First-principles data

crystal  space group  theory  result
2H-niobium disulphide  -  r2SCAN  cell volume 123.1 Å³; number of formula units Z 2
molybdenum(IV) sulfide (MoS2)  #11  LDA  cell volume V 204.3 Å³; number of atoms in the cell 12
potassium germanium tribromide (KGeBr3)  #63  r²SCAN+rVV10  unit cell volume 591.8 Å³; number of formula units Z 4; volume per atom 29.59 Å³
Al4CuPdSc2  #38  r2SCAN  unit cell volume 268.0 Å³; number of atoms in the cell 16; volume per atom 16.75 Å³
Sc2ZrCoCu2Al3  Amm2  PBEsol  volume of the unit cell 287.7 Å³; number of atoms in the cell 18
U2YTl3Se6  #12  r²SCAN+rVV10  unit cell volume (Z = 2) 710.6 Å³
K2ClBr  #123  PET-MAD-S 1.6+D3(BJ) (machine-learned potential)  unit cell volume 130.9 Å³; number of formula units Z 1
CoNi2CuAl4  Pmmm  SOGGA  unit cell volume 94.65 Å³; number of atoms in the cell 8; volume per atom 11.83 Å³